Simulation summary

According to GFN1-xTB (tight binding), W2Mo2S7Se (Pm) (remark: doubtful: it relaxed to a cell whose proportions differ from the given one's by over 8%) has a cell volume of 210.4 Å³ and a number of formula units Z of 1. According to r2SCAN, Ag2CrO4 (Pnma) has a unit-cell volume of 382.2 Å³ and a number of atoms in the cell of 28. According to PBEsol, Cs2CoRhS4 (Imm2) has a cell volume (16 atoms) of 428.3 Å³. According to r2SCAN, Na3YIn2S6 (C2/m) has a conventional cell volume (24 atoms) of 516.7 Å³. According to r2SCAN, MgIrIn (P42/mmc) has a unit cell volume of 122.4 Å³ and a number of formula units Z of 2. According to r2SCAN+rVV10, Cs4Pb3Cl10 (I4/mmm) has a volume of the conventional unit cell of 1243 Å³ and a number of formula units Z of 2. According to PBEsol, Pb3SnTi2O9 (P4/mmm) has a unit cell volume of 188.1 Å³ and a number of formula units Z of 1. At the PBEsol level, HfSi2N4 (P21/m) shows a cell volume V (Z = 2) of 171.1 Å³ and a volume per atom of 12.22 Å³. According to r2SCAN, Li4MgPoO6 (C2) has a volume of the conventional unit cell (24 atoms) of 233.5 Å³ and a volume per atom of 9.730 Å³. At the r2SCAN+rVV10 level, Rb3Pa2PuTe6 (C2/m) shows a unit cell volume of 918.2 Å³ and a number of atoms in the cell of 24. According to r2SCAN, Pr2CdSi2 (P4/mbm) has a volume of the unit cell of 242.2 Å³, a number of formula units Z of 2 and a volume per atom of 24.22 Å³. At the SCAN level, cubic diamond (C) shows a unit-cell volume (8 atoms) of 44.81 Å³. At the rev-vdW-DF2 level, PbVCSn (P3m1) shows a unit cell volume (12 atoms) of 240.7 Å³. At the r2SCAN level, Mn6Ru2Ag (I4/mmm) shows a unit cell volume of 258.5 Å³ and a number of formula units Z of 2. According to PET-OMat-S (machine-learned potential), Zn3As2 (Pn-3m) has a conventional cell volume (Z = 2) of 212.3 Å³. According to vdW-DF3-opt1, AgZnGaS3 (Cm) has a unit-cell volume (12 atoms) of 247.0 Å³. At the EAM (force field) level, Al12Ag3Au (Im-3m) shows a unit-cell volume (Z = 2) of 535.7 Å³. According to PET-MAD-S 1.6 (machine-learned potential), ZrW3O8 (P1) has a unit-cell volume of 126.7 Å³ and a number of atoms in the cell of 12. At the r2SCAN level, FeAgZn4 (P4/mmm) shows a unit cell volume (6 atoms) of 84.48 Å³. At the LDA level, GeS (P3m1) (remark: doubtful: it relaxed to a cell whose proportions differ from the given one's by over 8%) shows a unit cell volume (Z = 1) of 41.33 Å³. At the PBEsol level, La2YSc (R3m) shows a cell volume V (hexagonal axes) of 364.9 Å³ and a number of formula units Z of 3. At the rev-vdW-DF2 level, orthorhombic SiS2 (remark: doubtful: it relaxed to a cell whose proportions differ from the given one's by over 8%) shows a volume of the conventional unit cell of 288.7 Å³, a number of formula units Z of 4 and a volume per atom of 24.06 Å³. According to HSEsol, cubic Na2S has a unit cell volume (12 atoms) of 271.8 Å³. At the GFN1-xTB (tight binding) level, TiSi3C4 (P3m1) shows a unit cell volume (8 atoms) of 90.46 Å³ and a volume per atom of 11.31 Å³. According to r2SCAN, YLuCd2P2O2 (P2/m) has a unit cell volume (16 atoms) of 289.5 Å³ and a volume per atom of 18.09 Å³. At the r2SCAN level, Zr3NO (R-3) shows a unit cell volume (hexagonal axes) of 432.7 Å³ and a number of atoms in the cell of 30. According to MACE-MPA-0 (machine-learned potential), La2CoLiC (P4/mmm) has a cell volume (Z = 1) of 103.7 Å³. At the r2SCAN level, Cd5ZnO6 (P31m) shows a conventional cell volume (12 atoms) of 185.0 Å³. At the r2SCAN level, Pd16ZnSi15 (Cm) shows a unit cell volume of 944.0 Å³ and a number of formula units Z of 2. At the r2SCAN+rVV10 level, In2B2N3P (R3m) shows a unit cell volume (hexagonal axes) of 282.3 Å³ and a number of atoms in the cell of 24. According to PET-MAD-S 1.6+D3(BJ) (machine-learned potential), KNaSe (P4/nmm) has a cell volume of 182.6 Å³ and a number of formula units Z of 2. According to AM05, CdCl2 (R-3m) (remark: it relaxed far from the starting structure) has a volume of the conventional unit cell (hexagonal axes, 9 atoms) of 367.3 Å³.